| Crystal | Symmetry | Theory | Result |
|---|---|---|---|
| LaPdZn | Pnma, no. 62 | DFT-PBEsol | volume of the conventional unit cell 248.8 Å³; number of formula units Z 4 |
| chromium germanium carbide MAX phase | P63/mmc, no. 194 | r2SCANh | unit cell volume (Z = 2) 97.68 Å³ |
| AlRhTi | P3m1, no. 156 | MACE-MPA-0 (machine-learned potential) | unit cell volume 45.42 Å³; number of formula units Z 1 |
| AsB2K6P3 | P1, no. 1 | DFT-r2SCAN | cell volume V 354.0 Å³; number of atoms in the cell 12 |
| TiNbO4 | I41md | SevenNet-l3i5 (machine-learned potential) | unit cell volume (24 atoms) 276.7 Å³ |
| CsI6RbSn | P42/mmc, no. 131 | DFT-PBEsol | unit cell volume (18 atoms) 760.9 Å³ |
| CdMnO3 | R-3, no. 148 | r2SCAN+rVV10 | volume of the unit cell (hexagonal axes) 332.7 Å³; number of atoms in the cell 30; volume per atom 11.09 Å³ |
| I5IrY4 | C2/m, no. 12 | r2SCAN+rVV10 | cell volume V (20 atoms) 677.4 Å³ |